DFT results

Calculations on TaCoAu2 (space group P4mm) with r2SCAN yield a DOS at EF of 0.59 per eV per atom.
Calculations on Ba3MgMo2O9 (space group C2, #5) with r2SCAN+U yield a maximum local spin magnetic moment μ_spin within a sphere of 0.49 μB and a ΔE (lowest non-altermagnetic order minus lowest altermagnetic order) of -26 meV per magnetic atom.
With r2SCAN+SOC, we obtain for Zn2OS (space group I-42d) an undoped thermopower S at 900 K with relaxation time inversely proportional to the DOS of -943 μV K⁻¹.
Calculations on Ba2Ti3O8(31-1) surface (space group C2/m, #12) with r2SCAN yield a surface ionization energy of 5.99 eV.
Calculations on C24H28Nd2O26 (space group P-1, #2) with r2SCAN+rVV10 yield a stiffness matrix element C45 of -11.3 GPa, a stiffness matrix element C46 of -1.0 GPa and a stiffness matrix element C56 of -2.4 GPa.
With PBEsol, we obtain for Au2ZnSiTe4 (space group I-42m, #121) a second-order elastic constant C44 of 26.75 GPa, a ν_VRH of 0.357, a polycrystalline longitudinal elastic wave velocity vl of 3.343 km/s, a vt (polycrystal) of 1.575 km/s and a Debye temperature derived from elastic moduli of 172.2 K.
Calculations on Ta3Si on a HfO2 substrate with r2SCAN (remark: a learned potential made the glass; this method failed a lab check: effective work function on HfO₂) yield a WF_eff of 3.81 eV.
With r2SCAN, we obtain for Mg2Ni (space group I4/mcm, #140) an unscreened Drude ħω_p of 4.41 eV, a smallest principal Drude plasma energy ħω_p of 3.53 eV, a lowest plasmon frequency of 11.29 eV, a plasmonic FOM (−Re ε/Im ε) at 633 nm of 0.24, a solar absorptance αs (opaque) of 32 % and a luminous transmittance T_lum for a 10 nm thin film of 25 %.
Calculations on Na2MnSe2S (space group C2/m) with r2SCAN yield a number of 3d electrons per manganese atom in filled states of 5.3, a DOS-weighted average of E − E_VBM over occupied Mn 3d states of -3.16 eV, a number of 4p electrons per selenium atom in filled states of 4.8, a DOS-weighted average of E − E_VBM over occupied Se 4p states of -2.18 eV, a number of 3p electrons per sulfur atom in filled states of 4.9 and a DOS-weighted average of E − E_VBM over occupied S 3p states of -2.54 eV.
Calculations on p-type conduction in HfPtSi (space group Pnma, #62) with HSE06+SOC yield a Seebeck coefficient (1e+18 cm⁻³ doping, 300 K) of -10 μV K⁻¹, a Seebeck coefficient (1e+19 cm⁻³ doping, 300 K) of -8 μV K⁻¹, a Seebeck coefficient (1e+20 cm⁻³ doping, 300 K) of 12 μV K⁻¹ and a Seebeck coefficient (1e+21 cm⁻³ doping, 300 K) of 51 μV K⁻¹.
With r2SCAN, we obtain for Hf6AuSn2 (space group P-62m, #189) an interband imaginary permittivity ε″ at 0.5 eV of 52, an interband imaginary permittivity ε″ at 0.75 eV of 26, an interband imaginary permittivity ε″ at 1 eV of 25, an interband imaginary permittivity ε″ at 1.25 eV of 20, an interband imaginary permittivity ε″ at 1.5 eV of 25 and an interband imaginary permittivity ε″ at 2 eV of 22.
With r2SCAN, we obtain for hexagonal Ti3Sn a volume per atom of 17.8 A^3/atom.
Calculations on Hf4AlC2P (space group P-6m2, #187) with r2SCAN yield a P-site Vzz of -0.21 ×10²¹ V/m² and an EFG asymmetry parameter η at the P site of 0.00.
With r2SCAN, we obtain for KPO2F2(100) surface (space group Pnma, #62) (half a layer of F termination above K) a calculated electronic band gap of the surface of 5.84 eV.
With r2SCAN, we obtain for Rb2NaSc3F12 (space group R-3m, #166) an electron effective mass of 5.50 m0.
Calculations on glassy Ta0.5Ti0.29Al0.21O2.145 with r2SCAN with HSE06's shift (remark: a learned potential made the glass) yield a calculated band gap energy by the Tauc method of 4.39 eV and a n at 633 nm of 2.091.
With r2SCAN, we obtain for Na2InGaO4 (space group P2/m, #10) an energy above the convex hull of 42 meV per atom, a cohesive energy of 4.27 eV/atom and a density of 5.40 g/cc.
Calculations on CsW3Cl9 (space group P-3, #147) with r2SCAN+U+rVV10 shifted to the HSE06 gap yield a RI (long-wavelength limit) of 2.28, a high-frequency relative permittivity of 5.18, a n(589 nm) of 2.52, a Δn (long-wavelength limit) of 0.057, a birefringence at 589 nm of 0.300 and a direct absorption edge (α = 1 μm⁻¹) of 1.55 eV.
With LDA, we obtain for Pb3Hg2SSe4 (space group R3m, #160) (remark: doubtful: it includes the strain energy of another functional's geometry) an E_form of -0.22 eV/atom.
With r2SCAN+rVV10 with HSE06 band edges, we obtain for CuBr(110) (F-43m) on top of CuGaSe2(110) (I-42d) (remark: not checked against measurements) a band offset VBM(CuBr) − VBM(CuGaSe2) of -0.26 eV and a band offset CBM(CuBr) − CBM(CuGaSe2) of 0.56 eV.
With PBEsol+DMFT, we obtain for Fe2O (space group P-3m1, #164) a highest long-lived on-site d-electron moment in the paramagnetic (PM) phase of 3.089 μB and a largest instantaneous d-shell magnetic moment of 3.235 μB.
With PET-OMat-S (machine-learned potential), we obtain for Cu3Co4Ge2 (space group P-3m1, #164) an E_form of 0.00 eV/atom.
With r2SCAN shifted to the HSE06 gap, we obtain for Na4(O2)F6 (space group P-1, #2) a calculated excess of the optical onset over the energy gap of 0.08 eV, a direct absorption edge (α = 10 μm⁻¹) of 1.71 eV, a direct optical absorption coefficient α at λ = 589 nm of 7.1 per μm and a η_max of an ideal 0.5 μm thick solar cell (direct transitions only) of 29.8 %.
Calculations on CsV3O6(SeO3)2 (space group P63, #173) with r2SCAN yield an energy above the convex hull of 0.0 meV per atom, a cohesive energy of 4.95 eV/atom and a density of 4.09 g/cc.